orthorhombic calcium indium oxide (Ca3In2O6) (space group Pmc21, no. 26)
functional: HSEsol
net moment: 0.00 μB/formula unit

monoclinic lithium cobalt manganese oxide (LiCo2Mn3O8) (space group C2/m, no. 12)
functional: r2SCAN meta-GGA
net moment: 4.00 μB/formula unit